Calculated properties

## LiCaPb in P-6m2
PBE results
conventional cell volume (9 atoms): 236.2 Å³
volume per atom: 26.25 Å³

## KCuTcCl<sub>6</sub> in P-31c
r²SCAN+rVV10 results
conventional cell volume (18 atoms): 466.4 Å³

## Ga<sub>3</sub>AlN<sub>2</sub>As<sub>2</sub> in Cm
PBEsol results
conventional cell volume: 261.3 Å³
number of formula units Z: 2

## NaCdAs in F-43m
HSE06 results
conventional cell volume (12 atoms): 282.2 Å³
volume per atom: 23.52 Å³

## Ca3Au8Sn3 in C2/m
r2SCAN results
conventional cell volume (28 atoms): 619.1 Å³

## Rb<sub>2</sub>AuI in Fm-3m
r2SCAN results
conventional cell volume: 629.6 Å³
number of formula units Z: 4

## FePdSnGeS4 in P21/c
r²SCAN+rVV10 results
conventional cell volume (64 atoms): 1131 Å³

## β-MnB
PBEsol results
conventional cell volume: 64.72 Å³
number of formula units Z: 4
volume per atom: 8.090 Å³